r2SCAN+U gives nickel aluminate (Cm) a mean Bader basin volume (Ni) of 8.3 Å³, a mean Bader basin volume (Al) of 3.4 Å³ and a mean Bader basin volume (O) of 12.5 Å³.
r2SCAN+rVV10 predicts that La<sub>2</sub>SeS<sub>2</sub> (Cmc2<sub>1</sub>) has a mean Bader basin volume (La) of 21.5 Å³, a mean Bader basin volume (Se) of 31.1 Å³ and a mean Bader basin volume (S) of 27.5 Å³.
r²SCAN gives Ca5Ga2Ge5 (C2/m) a mean Bader basin volume (Ca) of 14.7 Å³, a mean Bader basin volume (Ga) of 22.8 Å³ and a mean Bader basin volume (Ge) of 33.1 Å³.
r²SCAN predicts that Re<sub>3</sub>Tc (P6<sub>3</sub>/mmc) has a mean Bader basin volume (Re) of 14.9 Å³ and a mean Bader basin volume (Tc) of 13.6 Å³.
r²SCAN gives Nb<sub>4</sub>W<sub>5</sub> (I4/mmm) a mean Bader basin volume (Nb) of 15.3 Å³ and a mean Bader basin volume (W) of 17.8 Å³.
r2SCAN+rVV10 gives EuMg<sub>2</sub>Sb<sub>2</sub> (P-3m1) a mean Bader basin volume (Eu) of 22.5 Å³, a mean Bader basin volume (Mg) of 7.6 Å³ and a mean Bader basin volume (Sb) of 53.9 Å³.
r²SCAN gives TiFe6Ga6 (Immm) a mean Bader basin volume (Ti) of 11.5 Å³, a mean Bader basin volume (Fe) of 12.3 Å³ and a mean Bader basin volume (Ga) of 15.5 Å³.
r²SCAN gives HoAsSe (Pnma) a mean Bader basin volume (Ho) of 15.4 Å³, a mean Bader basin volume (As) of 23.0 Å³ and a mean Bader basin volume (Se) of 27.5 Å³.
r²SCAN predicts that Tl<sub>3</sub>O<sub>4</sub> (Fd-3m) has a mean Bader basin volume (Tl) of 18.9 Å³ and a mean Bader basin volume (O) of 14.0 Å³.
r²SCAN predicts that Sc<sub>2</sub>MgSiC (P4/mmm) has a mean Bader basin volume (Sc) of 11.2 Å³, a mean Bader basin volume (Mg) of 5.8 Å³, a mean Bader basin volume (Si) of 36.7 Å³ and a mean Bader basin volume (C) of 19.1 Å³.
r²SCAN gives Mg₂AgN (Cmcm) a mean Bader basin volume (Mg) of 5.7 Å³, a mean Bader basin volume (Ag) of 28.0 Å³ and a mean Bader basin volume (N) of 20.1 Å³.
r²SCAN gives Ti<sub>3</sub>IrCu<sub>2</sub> (Cmmm) a mean Bader basin volume (Ti) of 10.2 Å³, a mean Bader basin volume (Ir) of 22.9 Å³ and a mean Bader basin volume (Cu) of 16.6 Å³.
r²SCAN gives Sr<sub>2</sub>Pd<sub>3</sub>AgZn<sub>4</sub> (P-4m2) a mean Bader basin volume (Sr) of 19.0 Å³, a mean Bader basin volume (Pd) of 24.6 Å³, a mean Bader basin volume (Ag) of 22.3 Å³ and a mean Bader basin volume (Zn) of 16.8 Å³.
r²SCAN gives Ba<sub>8</sub>CuSi<sub>16</sub> (Pm) a mean Bader basin volume (Ba) of 29.0 Å³, a mean Bader basin volume (Cu) of 19.7 Å³ and a mean Bader basin volume (Si) of 29.3 Å³.
r2SCAN+rVV10 predicts that La4PtPS2 (P2/m) has a mean Bader basin volume (La) of 22.3 Å³, a mean Bader basin volume (Pt) of 33.5 Å³, a mean Bader basin volume (P) of 31.5 Å³ and a mean Bader basin volume (S) of 28.9 Å³.
r²SCAN gives Li₈CeSe₆ (R-3) a mean Bader basin volume (Li) of 3.8 Å³, a mean Bader basin volume (Ce) of 19.2 Å³ and a mean Bader basin volume (Se) of 41.9 Å³.
r²SCAN gives LiAcOS (P4/nmm) a mean Bader basin volume (Li) of 3.5 Å³, a mean Bader basin volume (Ac) of 23.1 Å³, a mean Bader basin volume (O) of 14.0 Å³ and a mean Bader basin volume (S) of 35.3 Å³.
r2SCAN+U predicts that SrCeInCl<sub>6</sub> (P-31c) has a mean Bader basin volume (Sr) of 19.2 Å³, a mean Bader basin volume (Ce) of 20.3 Å³, a mean Bader basin volume (In) of 33.6 Å³ and a mean Bader basin volume (Cl) of 38.0 Å³.
r2SCAN+rVV10 predicts that PbSiSe<sub>3</sub> (C2/m) has a mean Bader basin volume (Pb) of 29.1 Å³, a mean Bader basin volume (Si) of 8.2 Å³ and a mean Bader basin volume (Se) of 33.6 Å³.
r²SCAN predicts that ScNiSb<sub>2</sub> (P4/nmm) has a mean Bader basin volume (Sc) of 12.1 Å³, a mean Bader basin volume (Ni) of 14.4 Å³ and a mean Bader basin volume (Sb) of 27.4 Å³.
r2SCAN+U+rVV10 predicts that Mn<sub>7</sub>Sb<sub>10</sub>O<sub>18</sub>Br<sub>8</sub> (P-1) has a mean Bader basin volume (Mn) of 11.1 Å³, a mean Bader basin volume (Sb) of 21.8 Å³, a mean Bader basin volume (O) of 14.1 Å³ and a mean Bader basin volume (Br) of 34.6 Å³.
r²SCAN predicts that GdYbAgS<sub>3</sub> (C2/m) has a mean Bader basin volume (Ag) of 19.4 Å³, a mean Bader basin volume (Gd) of 16.4 Å³, a mean Bader basin volume (Yb) of 16.6 Å³ and a mean Bader basin volume (S) of 26.2 Å³.
r²SCAN predicts that Ti<sub>2</sub>VMo<sub>5</sub> (I4/mmm) has a mean Bader basin volume (Ti) of 10.0 Å³, a mean Bader basin volume (V) of 11.4 Å³ and a mean Bader basin volume (Mo) of 18.1 Å³.
r²SCAN predicts that ScOF (Pbca) has a mean Bader basin volume (Sc) of 8.3 Å³, a mean Bader basin volume (O) of 13.0 Å³ and a mean Bader basin volume (F) of 12.2 Å³.